Simulation summary

monoclinic C<sub>4</sub>H<sub>6</sub>CdN<sub>8</sub>S<sub>2</sub> (space group P2<sub>1</sub>/c) by r2SCAN+rVV10 → electron mass (along b) 3.3 m_e, electron mass (at 7° from c) 5.8 m_e, electron mass (at 7° from the normal to the bc plane) 8.0 m_e
HfTe<sub>2</sub>(0001) [P-3m1]/TaRu(101) [P4/mmm] junction by r2SCAN+rVV10 → work of separation 1.26 J/m², shortest distance across 2.68 Å, contact potential 0.15 eV
P63/mmc AuSn(10-11) on Fm-3m MgO(100) by r2SCAN+rVV10 → shortest distance across 2.43 Å
tetragonal Ag<sub>2</sub>Zn<sub>2</sub>Sn (space group P4/mbm) by r²SCAN → field gradient Vzz (Ag) 6.28 ×10²¹ V/m², field gradient's asymmetry (Ag) 0.67, field gradient Vzz (Zn) -2.16 ×10²¹ V/m², field gradient's asymmetry (Zn) 0.40, quadrupole coupling size (Zn) 6.36 MHz, highest NQR line (Zn) 1.85 MHz
monoclinic Ba<sub>2</sub>Sr<sub>3</sub>O(O<sub>2</sub>)<sub>4</sub> (space group C2) by r²SCAN → hole self-trapping energy 1.16 eV, depth of the self-trapped hole's level 2.54 eV
orthorhombic Ba<sub>2</sub>OSe (space group Pmn2<sub>1</sub>) by r2SCAN+rVV10 shifted to the HSE06 gap → refractive index at long wavelengths 2.13, electronic permittivity 4.52, refractive index at 589 nm 2.22, birefringence at long wavelengths 0.037, birefringence at 589 nm 0.028, Abbe number 14
tetragonal SrSm<sub>2</sub>Se<sub>4</sub> (space group I-42d) by r2SCAN+rVV10 → volume 25.5 Å³/atom
Pb4CdSTe4 (space group R-3m), +1% uniaxial strain along [1-100] by HSE06 → mean transverse strain -0.341 %
CuV2Te4 (space group Pm) by r²SCAN → mean Bader charge (Cu) 0.20 e, mean Bader charge (V) 1.15 e, mean Bader charge (Te) -0.62 e
triclinic C<sub>7</sub>H<sub>7</sub>IO<sub>4</sub> (space group P-1) by r2SCAN+D4 (remark: doubtful: it includes the strain energy of another functional's geometry) → formation energy -0.52 eV/atom
tetragonal LuMn<sub>2</sub>Si<sub>2</sub> (space group I4/mmm) by r²SCAN → resistivity times mean free path along worst axis 19.1 ×10⁻¹⁶ Ω m²
cubic Ti<sub>6</sub>Ir<sub>7</sub>Al<sub>16</sub> (space group Fm-3m), neutral O interstitial, 29-atom cell by HSE06 (remark: doubtful) → density of states within about 0.4 eV of the Fermi level 0.356 states/eV per atom